Calculated properties

formula; space group; theory; states at the Fermi level per eV per atom of its element (Hf 5d); states at the Fermi level per eV per atom of its element (Co 3d); states at the Fermi level per eV per atom of its element (B 2p)
HfCo₅B₂; Immm, no. 71; r2SCAN; 0.41; 0.75; 0.15